## BaH(NH2) (C2/m)
r²SCAN results
formation energy per atom: -0.6 eV/atom

## K2CoO3 (Cmcm)
r²SCAN results
mass density: 2.86 g/cm^3
ΔE vs. competing phases: 31 meV per atom
cohesive energy: 3.96 eV/atom